Computed values

With revTPSS, we obtain for MgTi2Pt2 (Immm) (remark: another spin order may be lower) a magnetic moment of 0.86 μB/formula unit.

With LDA, we obtain for Ir3B2 (I4/mmm) a total spin moment per formula unit of 0.00 μB.

Calculations on lithium tetrachloroiodate (C2/c) with r2SCAN+D4 yield a magnetic moment of 0.00 μB/formula unit.

Calculations on Cd4Cr2O7 (P63/mmc) with r2SCAN (remark: another spin order may be lower) yield a total spin moment of 5.97 μB per formula unit.

Calculations on NbFeCoSi (F-43m) with PBE (remark: another spin order may be lower) yield a net moment of 1.97 μB/formula unit.

Calculations on V2Te (P4/nmm) with r2SCAN+rVV10 yield a net magnetic moment per f.u. of 0.00 μ_B.

With r2SCAN, we obtain for PuRhPdAu (Pmmm) a total spin moment of 0.00 μB per formula unit.

With r2SCAN+U, we obtain for LiMnTiF6 (P321) a magnetic moment of 4.00 μB per formula unit.

With LDA, we obtain for double perovskite Ba2MnMoO6 (remark: other calculations of this phase find no net moment) a magnetic moment of 4.47 μB per formula unit.

With r2SCAN, we obtain for LiAgAl6 (Fm-3m) a net magnetic moment of 0.00 μB/formula unit.

With r2SCAN, we obtain for LiSc2AuSn2 (I-42d) a magnetic moment per formula unit of 0.00 μB.

Calculations on La2InGa2 (Immm) with r2SCAN yield a magnetic moment of 0.00 μB/formula unit.

Calculations on Sc3Co2Pd (P4/mmm) with BEEF-vdW yield a net magnetic moment of 0.93 μB/formula unit.

With PBEsol+SOC, we obtain for Ti3Zn2Cd (Cmmm) (remark: another spin order may be lower) a magnetic moment of 1.71 μB per formula unit.

With r2SCAN+rVV10, we obtain for xenotime yttrium(III) phosphate a total spin moment of 0.00 μB per formula unit.

With r2SCAN+SOC, we obtain for CrZrCN (R3m) (remark: not the ground state) a total spin moment of 2.73 μB per formula unit.